Calculated properties

mBEEF gives zinc-blende indium monophosphide a cell volume of 206.0 Å³ and a number of atoms in the cell of 8.

MACE-MPA-0 (machine-learned potential) predicts that HfTi2ZrN4 (P3m1) has a cell volume of 85.82 Å³ and a number of atoms in the cell of 8.

r2SCAN+rVV10 predicts that ordered OsGe0.25Si0.75 (R3, No. 146) has a cell volume (hexagonal axes) of 328.3 Å³, a number of atoms in the cell of 24 and a volume per atom of 13.68 Å³.

PET-OMat-S (machine-learned potential) predicts that F6KU (R-3, No. 148) has a cell volume (hexagonal axes, 24 atoms) of 434.9 Å³.

PET-OMAD-S (machine-learned potential) predicts that Cd5S5SeZn (P3m1, No. 156) has a cell volume of 292.2 Å³ and a number of atoms in the cell of 12.

SevenNet-0 (machine-learned potential) gives KLa2NbO6 (C2/m, No. 12) a cell volume of 647.8 Å³ and a number of formula units Z of 4.

r2SCAN predicts that Ni2Zn3 (P4132, No. 213) has a cell volume (Z = 4) of 245.6 Å³.

r2SCAN predicts that N3Ta2W (P-62m, No. 189) has a cell volume (6 atoms) of 67.21 Å³.

r2SCAN predicts that Cu4NaS4 (C2/m, No. 12) has a cell volume (18 atoms) of 334.4 Å³.

r2SCAN predicts that BaBrLuO6 (P312, No. 149) has a cell volume of 141.1 Å³ and a number of atoms in the cell of 9.

PBEsol predicts that Hf4N5Zr (R-3m, No. 166) has a cell volume (hexagonal axes) of 342.6 Å³ and a number of formula units Z of 3.

PBEsol predicts that AlB6N7 (R3, No. 146) has a cell volume (hexagonal axes, Z = 3) of 395.9 Å³.